Calculated properties

Compound; Space group; Functional; Remark; Magnetic moment [μB per formula unit]
BeGaSiN3; Pna21; DFT-HSE06; -; 0.00
Ti3VN2; Cmcm; DFT-r2SCAN; -; 0.00
Hf2CoRh; P4/mmm; DFT-r2SCAN; -; 0.00
Cr2ThO6; C2/m; DFT-r2SCAN; -; 0.00
wolframite-type MnMoO4; -; r2SCAN0; not the ground state; 5.00
AuTe2I; P21/c; r2SCAN+rVV10; -; 0.00
chervetite (Pb2V2O7); -; r2SCAN+U+rVV10; -; 0.00
YHf3N4; P63/mmc; DFT-r2SCAN; -; 0.00
ErFe3(BO3)4; R32; r2SCAN+U; 4f moments left out; 0.00
ScTa2Fe3; P4/mmm; DFT-r2SCAN; -; 0.00
AgGa6Br6Cl5; P1; rev-vdW-DF2; -; 0.00
Rb2BaP2O7; R-3m; DFT-HSE06; -; 0.00
Fe9V3O16; P1; r2SCAN+U; the magnetic order is undecided; 21.0
Pb5Br4F6; I4/mmm; DFT-r2SCAN; -; 0.00